Calculated properties

PBEsol gives Cd<sub>7</sub>Sb (P4/mmm, #123) a cell volume V (8 atoms) of 176.6 Å³ and a volume per atom of 22.08 Å³.
PBE predicts that GaAlPSb (P3m1, #156) has a unit cell volume of 101.7 Å³ and a number of formula units Z of 1.